Simulation summary

Formula & Symmetry & Theory & Remark & Result \\
\hline
CaInGaF6 & P312 & r2SCAN meta-GGA & signs depend on the cell's orientation & electronic contribution to the Pockels coefficient r41 0.00 pm/V; electronic contribution to the Pockels coefficient r22 -0.15 pm/V \\
Na2MgGeO4 & Pc & r2SCAN meta-GGA & signs depend on the cell's orientation & electronic contribution to the Pockels coefficient r11 -0.19 pm/V; electronic contribution to the Pockels coefficient r31 0.06 pm/V; electronic contribution to the Pockels coefficient r53 0.06 pm/V; electronic contribution to the Pockels coefficient r62 0.00 pm/V; electronic contribution to the Pockels coefficient r21 0.00 pm/V; electronic contribution to the Pockels coefficient r51 0.16 pm/V \\
MgHg2Se2S & Cmc21 & r²SCAN and r²SCAN+rVV10 & signs depend on the cell's orientation & electronic contribution to the Pockels coefficient r33 -3.65 pm/V; electronic contribution to the Pockels coefficient r23 2.40 pm/V; electronic contribution to the Pockels coefficient r42 2.40 pm/V; electronic contribution to the Pockels coefficient r13 2.08 pm/V; electronic contribution to the Pockels coefficient r51 2.09 pm/V \\
Ba2NdAlO5 & P21 & r2SCAN meta-GGA & signs depend on the cell's orientation & electronic contribution to the Pockels coefficient r22 0.70 pm/V; electronic contribution to the Pockels coefficient r61 -0.38 pm/V; electronic contribution to the Pockels coefficient r12 -0.38 pm/V; electronic contribution to the Pockels coefficient r43 -0.32 pm/V; electronic contribution to the Pockels coefficient r32 -0.33 pm/V; electronic contribution to the Pockels coefficient r52 -0.13 pm/V \\
Zn3CrN4 & Pmn21 & r2SCAN meta-GGA & signs depend on the cell's orientation & electronic contribution to the Pockels coefficient r23 -1.74 pm/V; electronic contribution to the Pockels coefficient r42 -1.60 pm/V; electronic contribution to the Pockels coefficient r13 -0.92 pm/V; electronic contribution to the Pockels coefficient r51 -0.88 pm/V; electronic contribution to the Pockels coefficient r33 2.17 pm/V \\
ZrP2Se6 & R3 & r²SCAN and r²SCAN+rVV10 & signs depend on the cell's orientation & electronic contribution to the Pockels coefficient r22 -0.32 pm/V; electronic contribution to the Pockels coefficient r33 -0.21 pm/V; electronic contribution to the Pockels coefficient r41 0.00 pm/V; electronic contribution to the Pockels coefficient r11 -0.09 pm/V; electronic contribution to the Pockels coefficient r51 0.12 pm/V; electronic contribution to the Pockels coefficient r13 0.08 pm/V \\
ZrPtSn & F-43m & r2SCAN meta-GGA & signs depend on the cell's orientation & electronic contribution to the Pockels coefficient r41 0.87 pm/V \\
ordered In0.25Ga0.75N & P3m1 & r2SCAN meta-GGA & signs depend on the cell's orientation & electronic contribution to the Pockels coefficient r13 -0.43 pm/V; electronic contribution to the Pockels coefficient r51 -0.41 pm/V; electronic contribution to the Pockels coefficient r22 0.69 pm/V; electronic contribution to the Pockels coefficient r33 -1.34 pm/V \\
neodymium orthophosphate & P6222 & r2SCAN meta-GGA & signs depend on the cell's orientation & electronic contribution to the Pockels coefficient r41 0.00 pm/V \\
SrMgSF2 & P4mm & r2SCAN meta-GGA & signs depend on the cell's orientation & electronic contribution to the Pockels coefficient r13 0.32 pm/V; electronic contribution to the Pockels coefficient r51 0.36 pm/V; electronic contribution to the Pockels coefficient r33 -0.81 pm/V \\
InNb3(PO4)6 & R3 & r2SCAN meta-GGA & signs depend on the cell's orientation & electronic contribution to the Pockels coefficient r33 0.87 pm/V; electronic contribution to the Pockels coefficient r11 0.54 pm/V; electronic contribution to the Pockels coefficient r22 -0.38 pm/V; electronic contribution to the Pockels coefficient r13 -0.27 pm/V; electronic contribution to the Pockels coefficient r41 0.00 pm/V; electronic contribution to the Pockels coefficient r51 -0.28 pm/V \\
Ti2FePtSb2 & I-42d & r2SCAN meta-GGA & signs depend on the cell's orientation & electronic contribution to the Pockels coefficient r63 0.16 pm/V; electronic contribution to the Pockels coefficient r41 0.16 pm/V \\
Sr2P6O17 & P21 & r2SCAN meta-GGA & signs depend on the cell's orientation & electronic contribution to the Pockels coefficient r22 0.19 pm/V; electronic contribution to the Pockels coefficient r32 -0.08 pm/V; electronic contribution to the Pockels coefficient r61 -0.07 pm/V; electronic contribution to the Pockels coefficient r63 0.08 pm/V; electronic contribution to the Pockels coefficient r41 0.09 pm/V; electronic contribution to the Pockels coefficient r12 -0.07 pm/V \\
AsS2 & C2 & r²SCAN and r²SCAN+rVV10 & signs depend on the cell's orientation & electronic contribution to the Pockels coefficient r22 5.62 pm/V; electronic contribution to the Pockels coefficient r12 -0.96 pm/V; electronic contribution to the Pockels coefficient r43 0.32 pm/V; electronic contribution to the Pockels coefficient r61 -1.17 pm/V; electronic contribution to the Pockels coefficient r41 0.45 pm/V; electronic contribution to the Pockels coefficient r52 0.37 pm/V \\
sodalite-type Li4Be3(PO4)3Br & - & r2SCAN meta-GGA & signs depend on the cell's orientation & electronic contribution to the Pockels coefficient r41 -0.34 pm/V \\
Na3MoO3F3 & R3 & r2SCAN meta-GGA & signs depend on the cell's orientation & electronic contribution to the Pockels coefficient r33 1.69 pm/V; electronic contribution to the Pockels coefficient r13 0.34 pm/V; electronic contribution to the Pockels coefficient r11 0.10 pm/V; electronic contribution to the Pockels coefficient r41 0.00 pm/V; electronic contribution to the Pockels coefficient r51 0.38 pm/V; electronic contribution to the Pockels coefficient r22 -0.10 pm/V \\
LiC5H3O4N2·H2O & P1 & r²SCAN and r²SCAN+rVV10 & signs depend on the cell's orientation & electronic contribution to the Pockels coefficient r22 0.73 pm/V; electronic contribution to the Pockels coefficient r13 -0.37 pm/V; electronic contribution to the Pockels coefficient r31 0.37 pm/V; electronic contribution to the Pockels coefficient r33 -0.28 pm/V; electronic contribution to the Pockels coefficient r23 -0.12 pm/V; electronic contribution to the Pockels coefficient r21 0.11 pm/V \\
ordered Ba0.75Sr0.25Si2O2N2 & P1 & r2SCAN meta-GGA & signs depend on the cell's orientation & electronic contribution to the Pockels coefficient r53 -0.27 pm/V; electronic contribution to the Pockels coefficient r31 -0.29 pm/V; electronic contribution to the Pockels coefficient r61 -0.03 pm/V; electronic contribution to the Pockels coefficient r21 -0.26 pm/V; electronic contribution to the Pockels coefficient r51 -0.01 pm/V; electronic contribution to the Pockels coefficient r62 -0.25 pm/V \\
Y2TeO6 & P212121 & r2SCAN meta-GGA & signs depend on the cell's orientation & electronic contribution to the Pockels coefficient r63 -0.01 pm/V; electronic contribution to the Pockels coefficient r52 -0.01 pm/V; electronic contribution to the Pockels coefficient r41 -0.01 pm/V \\
CaAlO(BO3) & Ccc2 & r2SCAN meta-GGA & signs depend on the cell's orientation & electronic contribution to the Pockels coefficient r33 0.33 pm/V; electronic contribution to the Pockels coefficient r23 -0.16 pm/V; electronic contribution to the Pockels coefficient r13 -0.25 pm/V; electronic contribution to the Pockels coefficient r42 -0.16 pm/V; electronic contribution to the Pockels coefficient r51 -0.24 pm/V \\
Ca2Ga2O5 & Ima2 & r2SCAN meta-GGA & signs depend on the cell's orientation & electronic contribution to the Pockels coefficient r33 -0.26 pm/V; electronic contribution to the Pockels coefficient r13 0.36 pm/V; electronic contribution to the Pockels coefficient r51 0.37 pm/V; electronic contribution to the Pockels coefficient r23 0.19 pm/V; electronic contribution to the Pockels coefficient r42 0.19 pm/V \\
Na6PbO5 & I4mm & r2SCAN meta-GGA & signs depend on the cell's orientation & electronic contribution to the Pockels coefficient r33 -1.68 pm/V; electronic contribution to the Pockels coefficient r13 -0.55 pm/V; electronic contribution to the Pockels coefficient r51 -0.57 pm/V \\
Ag3Ge5P6 & I-43m & r2SCAN meta-GGA & signs depend on the cell's orientation & electronic contribution to the Pockels coefficient r41 0.26 pm/V \\
ZnS & P3m1 & r2SCAN meta-GGA & signs depend on the cell's orientation & electronic contribution to the Pockels coefficient r33 -1.55 pm/V; electronic contribution to the Pockels coefficient r22 0.83 pm/V; electronic contribution to the Pockels coefficient r13 0.73 pm/V; electronic contribution to the Pockels coefficient r51 0.73 pm/V \\
ordered Mg0.5Cd0.5S & R3m & r2SCAN meta-GGA & signs depend on the cell's orientation & electronic contribution to the Pockels coefficient r22 -1.13 pm/V; electronic contribution to the Pockels coefficient r33 1.38 pm/V; electronic contribution to the Pockels coefficient r13 -0.62 pm/V; electronic contribution to the Pockels coefficient r51 -0.62 pm/V \\
Cd3BeO4 & Pmn21 & r2SCAN meta-GGA & signs depend on the cell's orientation & electronic contribution to the Pockels coefficient r33 -4.07 pm/V; electronic contribution to the Pockels coefficient r13 2.96 pm/V; electronic contribution to the Pockels coefficient r51 2.97 pm/V; electronic contribution to the Pockels coefficient r42 2.36 pm/V; electronic contribution to the Pockels coefficient r23 2.37 pm/V \\
metanatrolite (Na2Al2Si3O10) & C2 & r2SCAN meta-GGA & signs depend on the cell's orientation & electronic contribution to the Pockels coefficient r12 -0.08 pm/V; electronic contribution to the Pockels coefficient r52 0.06 pm/V; electronic contribution to the Pockels coefficient r61 -0.07 pm/V; electronic contribution to the Pockels coefficient r41 0.06 pm/V; electronic contribution to the Pockels coefficient r43 0.03 pm/V; electronic contribution to the Pockels coefficient r63 0.06 pm/V \\
Nd3CuGeS7 & P63 & r2SCAN meta-GGA & signs depend on the cell's orientation & electronic contribution to the Pockels coefficient r33 0.07 pm/V; electronic contribution to the Pockels coefficient r13 -0.30 pm/V; electronic contribution to the Pockels coefficient r51 -0.32 pm/V; electronic contribution to the Pockels coefficient r41 0.00 pm/V \\
Ga3AsSe3 & Cm & r²SCAN and r²SCAN+rVV10 & signs depend on the cell's orientation & electronic contribution to the Pockels coefficient r42 3.32 pm/V; electronic contribution to the Pockels coefficient r23 3.20 pm/V; electronic contribution to the Pockels coefficient r31 2.26 pm/V; electronic contribution to the Pockels coefficient r11 -2.71 pm/V; electronic contribution to the Pockels coefficient r53 2.27 pm/V; electronic contribution to the Pockels coefficient r21 0.99 pm/V \\
SrGeOSe2 & P212121 & r2SCAN meta-GGA & signs depend on the cell's orientation & electronic contribution to the Pockels coefficient r63 0.27 pm/V; electronic contribution to the Pockels coefficient r41 0.24 pm/V; electronic contribution to the Pockels coefficient r52 0.29 pm/V \\
barium trisulfide & P21212 & r²SCAN and r²SCAN+rVV10 & signs depend on the cell's orientation & electronic contribution to the Pockels coefficient r41 -0.25 pm/V; electronic contribution to the Pockels coefficient r63 -0.39 pm/V; electronic contribution to the Pockels coefficient r52 -0.38 pm/V \\
ordered Cd0.5Zn0.5Se0.5S0.5 & R3m & r2SCAN meta-GGA & signs depend on the cell's orientation & electronic contribution to the Pockels coefficient r33 -4.11 pm/V; electronic contribution to the Pockels coefficient r22 1.03 pm/V; electronic contribution to the Pockels coefficient r51 0.14 pm/V; electronic contribution to the Pockels coefficient r13 0.15 pm/V \\